La7Mo7O30 (space group R-3); r2SCAN+U shifted to the HSE06 gap; theoretical absorption edge offset above Eg: 0.09 eV; direct optical absorption onset E_onset at 10 μm⁻¹: 1.62 eV; optical absorption coefficient for vertical transitions at a wavelength of 589 nm: 1.8 per μm; η_max of an ideal 0.5 μm thick solar cell (direct transitions only): 23.6 %
AuInS2 (space group P2/c); r2SCAN shifted to the HSE06 gap; theoretical absorption edge offset above Eg: 0.54 eV; direct optical absorption onset E_onset at 10 μm⁻¹: 2.85 eV; optical absorption coefficient for vertical transitions at a wavelength of 589 nm: 1.4 per μm; η_max of an ideal 0.5 μm thick solar cell (direct transitions only): 14.8 %
As2CsCu3Na2 (space group R-3m); r2SCAN shifted to the HSE06 gap; theoretical absorption edge offset above Eg: 0.01 eV; direct optical absorption onset E_onset at 10 μm⁻¹: 2.04 eV; η_max of an ideal 0.5 μm thick solar cell (direct transitions only): 32.6 %
Cs2Hg3I8·H2O (space group Cm); r2SCAN shifted to the HSE06 gap + SOC; theoretical absorption edge offset above Eg: 0.10 eV; direct optical absorption onset E_onset at 10 μm⁻¹: 2.98 eV; optical absorption coefficient for vertical transitions at a wavelength of 589 nm: 0.00 per μm; η_max of an ideal 0.5 μm thick solar cell (direct transitions only): 14.8 %
IrS2Br (space group R-3m); r2SCAN shifted to the HSE06 gap; theoretical absorption edge offset above Eg: 0.53 eV; direct optical absorption onset E_onset at 10 μm⁻¹: 2.19 eV; η_max of an ideal 0.5 μm thick solar cell (direct transitions only): 14.4 %
As3Ca3Dy (space group Cc); r2SCAN+rVV10 shifted to the HSE06 gap (remark: 4f levels left out); theoretical absorption edge offset above Eg: 0.25 eV; direct optical absorption onset E_onset at 10 μm⁻¹: 2.07 eV; optical absorption coefficient for vertical transitions at a wavelength of 589 nm: 12 per μm; η_max of an ideal 0.5 μm thick solar cell (direct transitions only): 23.9 %
Ba4UTi3O12 (space group I4/mmm); r2SCAN+U shifted to the HSE06 gap; theoretical absorption edge offset above Eg: 0.28 eV; optical absorption coefficient for vertical transitions at a wavelength of 589 nm: 9.8 per μm; η_max of an ideal 0.5 μm thick solar cell (direct transitions only): 22.4 %
Cu2NpRa2Se5 (space group C2/m); r2SCAN+rVV10 shifted to the HSE06 gap; theoretical absorption edge offset above Eg: 0.39 eV; direct optical absorption onset E_onset at 10 μm⁻¹: 1.72 eV; optical absorption coefficient for vertical transitions at a wavelength of 589 nm: 15 per μm; η_max of an ideal 0.5 μm thick solar cell (direct transitions only): 21.8 %
Cs2AcBiSe4 (space group P2/m); r2SCAN+rVV10 shifted to the HSE06 gap; theoretical absorption edge offset above Eg: 0.41 eV; direct optical absorption onset E_onset at 10 μm⁻¹: 2.93 eV; optical absorption coefficient for vertical transitions at a wavelength of 589 nm: 0.00 per μm; η_max of an ideal 0.5 μm thick solar cell (direct transitions only): 8.1 %
NiPaRbS3 (space group Cmcm); r2SCAN shifted to the HSE06 gap; theoretical absorption edge offset above Eg: 0.06 eV; direct optical absorption onset E_onset at 10 μm⁻¹: 1.87 eV; η_max of an ideal 0.5 μm thick solar cell (direct transitions only): 29.8 %
AgNa2PSe4 (space group I-4); r2SCAN+rVV10 shifted to the HSE06 gap; theoretical absorption edge offset above Eg: 0.25 eV; direct optical absorption onset E_onset at 10 μm⁻¹: 2.91 eV; optical absorption coefficient for vertical transitions at a wavelength of 589 nm: 1.1 per μm; η_max of an ideal 0.5 μm thick solar cell (direct transitions only): 18.4 %
Ga2Te3 (space group I4_1md); r2SCAN+rVV10 shifted to the HSE06 gap; theoretical absorption edge offset above Eg: 0.44 eV; direct optical absorption onset E_onset at 10 μm⁻¹: 2.88 eV; optical absorption coefficient for vertical transitions at a wavelength of 589 nm: 1.2 per μm; η_max of an ideal 0.5 μm thick solar cell (direct transitions only): 15.6 %
CdI4Pb (space group C2/m); r2SCAN shifted to the HSE06 gap + SOC; theoretical absorption edge offset above Eg: 0.11 eV; direct optical absorption onset E_onset at 10 μm⁻¹: 3.04 eV; optical absorption coefficient for vertical transitions at a wavelength of 589 nm: 0.00 per μm; η_max of an ideal 0.5 μm thick solar cell (direct transitions only): 7.7 %
Gd7I12Ru (space group R-3); r2SCAN+rVV10 shifted to the HSE06 gap; theoretical absorption edge offset above Eg: 0.07 eV; optical absorption coefficient for vertical transitions at a wavelength of 589 nm: 4.4 per μm; η_max of an ideal 0.5 μm thick solar cell (direct transitions only): 13.3 %
AtBrGa2 (space group C2/m); r2SCAN shifted to the HSE06 gap + SOC; theoretical absorption edge offset above Eg: 0.28 eV; direct optical absorption onset E_onset at 10 μm⁻¹: 1.40 eV; optical absorption coefficient for vertical transitions at a wavelength of 589 nm: 14 per μm; η_max of an ideal 0.5 μm thick solar cell (direct transitions only): 19.2 %
Cs3PaSe8 (space group I-42m); r2SCAN+rVV10 shifted to the HSE06 gap; theoretical absorption edge offset above Eg: 0.04 eV; direct optical absorption onset E_onset at 10 μm⁻¹: 2.47 eV; optical absorption coefficient for vertical transitions at a wavelength of 589 nm: 0.00 per μm; η_max of an ideal 0.5 μm thick solar cell (direct transitions only): 15.1 %
Rb2PuTa3O12 (space group R-3m); r2SCAN shifted to the HSE06 gap; theoretical absorption edge offset above Eg: 0.25 eV; direct optical absorption onset E_onset at 10 μm⁻¹: 3.14 eV; optical absorption coefficient for vertical transitions at a wavelength of 589 nm: 0.00 per μm; η_max of an ideal 0.5 μm thick solar cell (direct transitions only): 7.9 %
MgMn3O8Zn2 (space group P1); r2SCAN+U shifted to the HSE06 gap; theoretical absorption edge offset above Eg: 0.18 eV; direct optical absorption onset E_onset at 10 μm⁻¹: 3.97 eV; optical absorption coefficient for vertical transitions at a wavelength of 589 nm: 0.00 per μm; η_max of an ideal 0.5 μm thick solar cell (direct transitions only): 9.4 %
AgCr2O8Sc (space group I-4m2); r2SCAN shifted to the HSE06 gap; theoretical absorption edge offset above Eg: 0.44 eV; direct optical absorption onset E_onset at 10 μm⁻¹: 2.54 eV; optical absorption coefficient for vertical transitions at a wavelength of 589 nm: 0.47 per μm; η_max of an ideal 0.5 μm thick solar cell (direct transitions only): 14.9 %
C12H4Cl8CrN2 (space group C2/c); r2SCAN+rVV10 shifted to the HSE06 gap; theoretical absorption edge offset above Eg: 0.04 eV; direct optical absorption onset E_onset at 10 μm⁻¹: 2.18 eV; optical absorption coefficient for vertical transitions at a wavelength of 589 nm: 0.00 per μm; η_max of an ideal 0.5 μm thick solar cell (direct transitions only): 18.9 %
KMnNa2S4 (space group I-42m); r2SCAN+rVV10 shifted to the HSE06 gap; theoretical absorption edge offset above Eg: 0.22 eV; direct optical absorption onset E_onset at 10 μm⁻¹: 2.16 eV; optical absorption coefficient for vertical transitions at a wavelength of 589 nm: 6.1 per μm; η_max of an ideal 0.5 μm thick solar cell (direct transitions only): 20.7 %
In2MgSe4 (space group P-42m); r2SCAN+rVV10 shifted to the HSE06 gap; theoretical absorption edge offset above Eg: 0.05 eV; direct optical absorption onset E_onset at 10 μm⁻¹: 3.17 eV; optical absorption coefficient for vertical transitions at a wavelength of 589 nm: 0.95 per μm; η_max of an ideal 0.5 μm thick solar cell (direct transitions only): 19.5 %
Ga2Se4Sn (space group Cccm); r2SCAN+rVV10 shifted to the HSE06 gap; theoretical absorption edge offset above Eg: 0.11 eV; direct optical absorption onset E_onset at 10 μm⁻¹: 2.66 eV; optical absorption coefficient for vertical transitions at a wavelength of 589 nm: 0.00 per μm; η_max of an ideal 0.5 μm thick solar cell (direct transitions only): 18.6 %
Cu2Na2NpSe4 (space group C2/m); r2SCAN shifted to the HSE06 gap; theoretical absorption edge offset above Eg: 0.16 eV; direct optical absorption onset E_onset at 10 μm⁻¹: 2.17 eV; optical absorption coefficient for vertical transitions at a wavelength of 589 nm: 6.6 per μm; η_max of an ideal 0.5 μm thick solar cell (direct transitions only): 26.8 %
SrPdTe (space group I41md); r2SCAN+rVV10 shifted to the HSE06 gap; theoretical absorption edge offset above Eg: 0.70 eV; direct optical absorption onset E_onset at 10 μm⁻¹: 2.01 eV; optical absorption coefficient for vertical transitions at a wavelength of 589 nm: 14 per μm; η_max of an ideal 0.5 μm thick solar cell (direct transitions only): 11.0 %
TiNbO4 (space group I41md); r2SCAN+U shifted to the HSE06 gap; theoretical absorption edge offset above Eg: 0.24 eV; direct optical absorption onset E_onset at 10 μm⁻¹: 2.22 eV; optical absorption coefficient for vertical transitions at a wavelength of 589 nm: 1.6 per μm; η_max of an ideal 0.5 μm thick solar cell (direct transitions only): 22.6 %
Fr2NiI5 (space group I4mm); r2SCAN+U+rVV10 shifted to the HSE06 gap; theoretical absorption edge offset above Eg: 0.12 eV; direct optical absorption onset E_onset at 10 μm⁻¹: 0.73 eV; optical absorption coefficient for vertical transitions at a wavelength of 589 nm: 8.7 per μm; η_max of an ideal 0.5 μm thick solar cell (direct transitions only): 10.6 %
HgI4In2Pb (space group C2/m); r2SCAN+rVV10 shifted to the HSE06 gap; theoretical absorption edge offset above Eg: 0.51 eV; direct optical absorption onset E_onset at 10 μm⁻¹: 2.40 eV; optical absorption coefficient for vertical transitions at a wavelength of 589 nm: 1.9 per μm; η_max of an ideal 0.5 μm thick solar cell (direct transitions only): 16.3 %
Ag2GeSiS4 (space group Pmn21); r2SCAN shifted to the HSE06 gap; theoretical absorption edge offset above Eg: 0.45 eV; direct optical absorption onset E_onset at 10 μm⁻¹: 3.05 eV; optical absorption coefficient for vertical transitions at a wavelength of 589 nm: 0.00 per μm; η_max of an ideal 0.5 μm thick solar cell (direct transitions only): 4.3 %
SrTi4N6 (space group Cmcm); r2SCAN shifted to the HSE06 gap; theoretical absorption edge offset above Eg: 0.25 eV; direct optical absorption onset E_onset at 10 μm⁻¹: 1.59 eV; optical absorption coefficient for vertical transitions at a wavelength of 589 nm: 11 per μm; η_max of an ideal 0.5 μm thick solar cell (direct transitions only): 25.7 %
Ca3MnN3 (space group Cmcm); r2SCAN shifted to the HSE06 gap; theoretical absorption edge offset above Eg: 0.43 eV; direct optical absorption onset E_onset at 10 μm⁻¹: 2.35 eV; optical absorption coefficient for vertical transitions at a wavelength of 589 nm: 4.3 per μm; η_max of an ideal 0.5 μm thick solar cell (direct transitions only): 17.7 %
stannite-type CdCu2SnTe4; r2SCAN+rVV10 shifted to the HSE06 gap; theoretical absorption edge offset above Eg: 0.03 eV; direct optical absorption onset E_onset at 10 μm⁻¹: 1.50 eV; optical absorption coefficient for vertical transitions at a wavelength of 589 nm: 29 per μm; η_max of an ideal 0.5 μm thick solar cell (direct transitions only): 22.9 %